tetragonal W₆Mo₂ReGa [P4/nmm, No. 129] / DFT (r2SCAN) / conventional cell volume (20 atoms): 312.2 Å³
monoclinic Ag₂ZnSb [C2/m, No. 12] / r2SCAN+rVV10 / volume of the conventional unit cell (160 atoms): 3059 Å³
tetragonal Sr₄SbPBr₂ [I-4m2, No. 119] / MS-B86bl / cell volume V: 575.6 Å³ / number of atoms in the cell: 16
orthorhombic SbGaP₂ [Pmmn, No. 59] / PET-OMat-S (machine-learned potential) / volume of the unit cell: 157.9 Å³ / number of formula units Z: 2
tetragonal Zn₄SSeTe₂ [I-4, No. 82] / DFT (r2SCAN) / cell volume: 393.3 Å³ / number of formula units Z: 2
LaPt [Cmcm] / SevenNet-0 (machine-learned potential) / unit cell volume (Z = 4): 204.4 Å³
α-PbO2-type GeO₂ / DFT-PBE / unit-cell volume: 116.0 Å³ / number of formula units Z: 4
orthorhombic ordered In₀.₅Al₀.₅P₀.₅Sb₀.₅ [Pmm2, No. 25] / PET-OMat-S (machine-learned potential) / unit-cell volume (4 atoms): 89.65 Å³ / volume per atom: 22.41 Å³
monoclinic PtZn₅ [P2/m, No. 10] / DFT-PBEsol / volume of the unit cell (Z = 1): 82.67 Å³ / volume per atom: 13.78 Å³
trigonal Ba₂SrTi₃O₉ [P-3m1, No. 164] / SevenNet-0 (machine-learned potential) / cell volume V: 192.8 Å³ / number of formula units Z: 1 / volume per atom: 12.85 Å³
rhombohedral FeScF₆ [R-3, No. 148] / DFT (r2SCAN) / unit cell volume (hexagonal axes): 335.0 Å³ / number of atoms in the cell: 24 / volume per atom: 13.96 Å³
rhombohedral Ta₂CoNi₃ [R-3m, No. 166] / SevenNet-l3i5 (machine-learned potential) / volume of the conventional unit cell (hexagonal axes, 18 atoms): 230.7 Å³